Calculated properties

formula & symmetry & system & method & result \\
\hline
monoclinic CdCN$_{3}$H$_{6}$Br$_{3}$ & #15 & - & r²SCAN+rVV10 & energy above the convex hull 20 meV/atom; E$_{coh}$ per atom 3.55 eV per atom; crystal density 3.28 g/cm3 \\
trigonal Sn$_{2}$TaSe$_{4}$Te$_{2}$ & #156 & - & LDA (VWN) & density of states within about 0.2 eV of the Fermi energy 0.412 states/eV per atom \\
monoclinic Cu$_{2}$CdSnTe$_{3}$S(010) & #8 & half a layer of Te termination above Cu, from the bulk band edges & r²SCAN+rVV10 & conduction band minimum below the vacuum level 4.87 eV \\
ZrMo2O8 & P-31c & - & r²SCAN+rVV10 & hole eff. mass (ab plane) 5.8 m₀; hole eff. mass (c direction) 14 m₀ \\
tetragonal CuZn$_{2}$AlS$_{4}$(110) & #121 & Zn$_{2}$S$_{2}$ termination above CuAlS$_{2}$, from the bulk band edges & HSE06 & conduction band minimum below the vacuum level 3.34 eV \\
Sr2IrGa3 & P-6m2 & - & r2SCAN & magnetic moment per atom 0.00 Bohr magnetons per atom \\
Ta3NbAsP3 & Cm & - & r2SCAN & largest normal-mode wavenumber at the simulation cell's Brillouin-zone center 400.7 1/cm; mixing energy relative to Nb$_{4}$AsP$_{3}$ and Ta$_{4}$AsP$_{3}$ in the Cm structure 0.562 meV/atom \\
Ca5Zn4Sn & P4/mmm & - & r2SCAN & Ca 3d partial density of states at the Fermi level per eV per Ca atom 0.54; Zn 3d partial density of states at the Fermi level per eV per Zn atom 0.005; Sn 5s partial density of states at the Fermi level per eV per Sn atom 0.043; Sn 5p partial density of states at the Fermi level per eV per Sn atom 0.52 \\
kesterite Cu$_{2}$ZnGeSe$_{4}$ & - & free holes & HSE06 + SOC & thermopower S with 1e+18 carriers/cm³ at 600 K 603 uV/K; thermopower S with 1e+19 carriers/cm³ at 600 K 407 uV/K; thermopower S with 1e+20 carriers/cm³ at 600 K 227 uV/K; thermopower S with 1e+21 carriers/cm³ at 600 K 100 uV/K \\
ScPd5Si & P4/mmm & - & r2SCAN & real part of the dielectric constant at a wavelength of 633 nm 13; imaginary part of the dielectric constant at a wavelength of 633 nm 32 \\
cubic Zn$_{3}$BeTe$_{4}$ & #215 & at a temperature of 300 K & r²SCAN+rVV10 & frequency below which phonons contribute 50% of κ$_{L}$ 36 1/cm; frequency below which phonons contribute 90% of κ$_{L}$ 79 1/cm \\
rhombohedral FeGaF6 & R-3 & (01-12) face, top layer half a layer of F, then 2 F, FeGa, 2 F and 2 F & r²SCAN+U & vertical relaxation of surface fluorine (negative towards the centre of the slab) 0.01 Å \\